* TiN (100) [Fm-3m] contact on Cs2HgO2 (001) [I4/mmm]: r2SCAN+rVV10 with HSE06 band edges (remark: this method failed a lab check: a barrier's change between two metals on one substrate) electron injection barrier 2.72 eV, hole injection barrier 0.689 eV
* P63/mmc Zr2InN(0001) on Pnma GdScO3(110): r2SCAN+rVV10 with HSE06 band edges (remark: this method failed a lab check: a barrier's change between two metals on one substrate; 4f levels left out) electron injection barrier 1.84 eV, hole injection barrier 4.44 eV